Calculated properties

## monoclinic BIT, vanadium atom occupying a Ti lattice site, at (0.58, 0.25, 0.36), Wyckoff 2a
r²SCAN with HSE06 band edges results
zero-phonon transition energy for hole capture by the q = 0 defect: 2.27 eV
E_rel (h⁺ capture at q = 0): 0.81 eV
⟨ħω⟩ (h⁺ capture, initial q = 0): 68 meV
lower bound on the electron–phonon coupling strength (Huang–Rhys S) for hole capture at defect charge 0: 11.9
classical nonradiative hole-trapping barrier (defect charge 0 before capture): 0.65 eV
peak emission energy E_em for hole capture at charge 0 (if radiative): 1.46 eV

## zirconium oxide (ZrO₂) (Pca2₁, No. 29), Pt atom occupying a Zr lattice site
HSE06 results
zero-phonon transition energy for hole capture by the q = -1 defect: 2.87 eV
E_rel (h⁺ capture at q = -1): 1.61 eV
⟨ħω⟩ (h⁺ capture, initial q = -1): 47 meV
lower bound on the electron–phonon coupling strength (Huang–Rhys S) for hole capture at defect charge -1: 34.2
classical nonradiative hole-trapping barrier (defect charge -1 before capture): 0.25 eV
peak emission energy E_em for hole capture at charge -1 (if radiative): 1.26 eV

## Na2Ba2UO2S4 (P-1), Ho on Na's site
r²SCAN with HSE06 band edges results
remark: further charges may be stable
0–0 transition energy for electron capture starting from charge state +2: 1.47 eV
reorganisation energy λ for electron capture by a centre of charge +2: 0.42 eV
emission maximum assuming radiative electron capture by a center of charge +2: 1.05 eV

## double perovskite Ba2YSbO6 (Fm-3m), Y on Sb's site
r²SCAN with HSE06 band edges results
0–0 transition energy for electron capture starting from charge state -1: 4.56 eV
reorganisation energy λ for electron capture by a centre of charge -1: 1.18 eV
average phonon energy for electron capture in charge state -1: 47 meV
lower limit on the Huang–Rhys factor for electron capture by a center of charge -1: 24.8
classical barrier for nonradiative electron capture in the -1 charge state: 2.42 eV
emission maximum assuming radiative electron capture by a center of charge -1: 3.38 eV